crystal	symmetry	method	unit cell volume [Å³]	number of formula units Z
Nb5GaSn2	C2/c	r²SCAN	587.2	4
SnMoS2Se2	P-3m1	rev-vdW-DF2	129.2	1